crystal, space group, measured, functional, result
monoclinic Mg2As2O5, "C2/c, monoclinic", -, DFT (PBE), ρ 3.00 g/cc; energy relative to competing phases 31 meV/atom; E_coh per atom 4.60 eV/atom
trigonal iron oxyfluoride, "P31m, trigonal", "FeOF (rutile, P42/mnm): density = 4.58 g/cm³ (X-ray density, X-ray cell)", r2SCAN+U, ρ 4.63 g/cc; energy relative to competing phases 50 meV/atom
monoclinic Sr3RuO6, "P2_1/c, monoclinic", -, r2SCAN meta-GGA, ρ 5.25 g/cc; energy relative to competing phases 25 meV/atom; E_coh per atom 5.20 eV/atom; DOS(EF) 0.37 per eV per atom
hexagonal ScMnAs, "P-62m, hexagonal", -, r2SCAN meta-GGA, ρ 5.74 g/cc; energy relative to competing phases 103 meV/atom; E_coh per atom 4.33 eV/atom; DOS(EF) 0.35 per eV per atom